α-quartz GeO2 (P3221): calculated and measured properties

Entropy at 300 K
- expt.: 55.3 J/(mol K) (standard entropy, hexagonal, 298 K)
- expt.: 55.27 J/(mol K) (standard entropy, trigonal, C8 type, 298 K)
- calculated, PET-OMAD-S (machine-learned potential): 59.55 J/(K mol GeO2)
- calculated, DFT (PBEsol): 59.13 J/(K mol GeO2)

Band gap
- expt.: 6.6 eV (hexagonal, quartz type)
- calculated, DD-r2SCANH: 7.20 eV
- calculated, DFT (PBEsol): 3.37 eV
- calculated, PBE0: 6.09 eV
- calculated, PBE+D3(BJ): 3.22 eV
- calculated, DFT (PBE): 3.22 eV
- calculated, DFT-LDA: 3.31 eV
- calculated, GW (G0W0@PBEsol): 5.97 eV
- calculated, GW (G0W0@PBE): 5.87 eV
- calculated, PW91: 3.21 eV
- calculated, mBJ: 5.84 eV
- calculated, HSE06+D3(BJ): 5.32 eV
- calculated, PBEsol+D3(BJ): 3.20 eV
- calculated, r2SCAN meta-GGA: 4.08 eV
- calculated, HSE06 hybrid DFT: 5.34 eV

Heat capacity at 300 K
- expt.: 52.09 J/(mol K) (heat capacity, trigonal, C8 type, 298 K)
- expt.: 12.412 cal/(mol K) (heat capacity, hexagonal, 298 K)
- calculated, PET-OMAD-S (machine-learned potential): 53.76 J/(K mol GeO2)
- calculated, DFT (PBEsol): 53.64 J/(K mol GeO2)
- calculated, r2SCAN, quasi-harmonic to first order, at constant pressure, with the electrons' part, if any: 52.5 J/(K mol GeO2)